formula	space group	system	functional	remark	result
Fr2NaYbF6	Fm-3m	-	r2SCAN	-	electron density-of-states effective mass 20 m_0; N_C (300 K) 2.3e+21 cm⁻³; separation between the lowest conduction band and the next one of the same spin 4.36 eV; energy distance to the bottom of the conduction band of opposite spin 4.39 eV; valence band DOS mass 42 m_0; effective valence band density of states (300 K) 6.9e+21 cm⁻³
CaGeN2	I-42d	-	HSE06	-	calculated band gap E_g 4.03 eV
CaIn2SnO6	R3	-	r2SCAN	signs depend on the cell's orientation	linear electro-optic coefficient r33 -0.63 pm/V; linear electro-optic coefficient r13 -0.44 pm/V; linear electro-optic coefficient r11 -0.41 pm/V; linear electro-optic coefficient r51 0.28 pm/V; linear electro-optic coefficient r41 0.02 pm/V; linear electro-optic coefficient r22 -0.01 pm/V
AcMgGeI	R-3m	-	r2SCAN+rVV10	-	m_h* (ab plane) 2.1 m_0; c-axis hole effective mass 21 m_0
VPt3	Pm-3m	Pt 4f core level, reference: platinum, in space group 225	r2SCAN	-	binding energy relative to the Fermi level 71.66 eV; core-level shift (CLS) 0.59 eV; initial-state contribution to the binding energy shift 0.31 eV; BE shift due to core-hole screening 0.28 eV
LaTiPd6	P4/mmm	-	r2SCAN	-	average La Bader charge 1.44 e; average Ti Bader charge 1.58 e; average Pd Bader charge -0.50 e
K2PdAs2	Cmcm	-	r2SCAN and r2SCAN+rVV10	-	clamped-ion dielectric permittivity ε(∞) 7.54; ionic dielectric constant 3.96; real part of the refractive index 2.75; refractive index anisotropy (Δn) 0.617; reflectance R (hν < E_g) 0.217; α_el 22.4 Å³ per formula unit
Ca2AuMg	P4/mmm	-	HSE06	-	formation enthalpy -0.34 eV per atom
Ni2FeTi3(PO4)6	R3	-	r2SCAN+U	-	energy above the hull (EAH) 29 meV per atom; D_calc 3.41 g/cm^3
CuAl2(101) [I4/mcm]/ScN(100) [Fm-3m] stack	-	-	r2SCAN+rVV10	this method failed a lab check: work of separation	interfacial work of separation 1.64 J m⁻²
Cu3TaTe3S	R3m	-	r2SCAN+rVV10 shifted to the HSE06 gap	-	calculated E_onset − E_g 0.77 eV; direct absorption edge (α = 10 μm⁻¹) 2.69 eV; direct-transition absorption coefficient α(589 nm) 0.00 per μm; ideal PCE at 0.5 μm absorber thickness (direct transitions only) 8.7 %
BaSrBr2F2	P4mm	-	r2SCAN	-	electron band mass 0.56 m_0
Sr2ZnBiAs	Cmc21	T = 300 K	r2SCAN+rVV10	-	lattice component of thermal conductivity (κ_l) 1.4 W/m-K; isotope-pure lattice thermal conductivity (LTC) 1.4 W/m-K; lattice thermal conductivity at a crystallite size of 100 nm 1.1 W/m-K; phonon thermal diffusivity 1.1 mm²/s; isochoric heat capacity per unit volume 1.32 MJ/(m³ K); anharmonic phonon linewidth as a percentage of phonon frequency (weighted by heat capacity) 1.9
Na4B2O5	C2/c	-	r2SCAN	-	shear modulus μ 28.5 GPa; E-modulus 73.5 GPa; Poisson's ratio 0.29; D_calc 2.61 g/cm^3; modulus of hydrostatic compression 52.2 GPa; universal anisotropy index A^U 1.1
potassium trisulfide	Cmc21	T = 300 K	r2SCAN+rVV10	-	cubic anharmonic force as a percentage of the harmonic force at classical thermal displacements 25; four-phonon scattering as a percentage of all scattering of heat-carrying phonons 12; wave-like tunneling share of κ_L in percent 15
TiPdIn	P63/mmc	-	r2SCAN	-	formation enthalpy -0.50 eV per atom